HSE06+D3 run on cubic CdSe in F-43m finished: magnetic moment per atom = 0.00 μ_B/atom
r²SCAN+rVV10 run on chalcopyrite LiInTe2 in I-42d finished: magnetic moment per atom = 0.00 μ_B/atom
r²SCANh run on RaSr3Zr4O12 in P4/mmm finished: magnetic moment per atom = 0.00 μ_B/atom
r²SCAN+rVV10 run on Ta2MoSeS5 in Cm finished: magnetic moment per atom = 0.00 μ_B/atom